Simulation summary

tetragonal tungsten bronze Ta5Ba3O15 by r²SCAN => mean atomic volume 13.8 Å³ per atom
MnIrF6 in P-1 by r2SCAN+U => magnetization M 0.00 μB per atom
In3GaAsSb3 in Pmm2 by GGA-PBEsol => softest optical mode frequency at q = 0 (negative if unstable) 34.68 1/cm
Cd2AgCsP2 in C2/m, #12 by HSE => calculated VBM–CBM gap 0.71 eV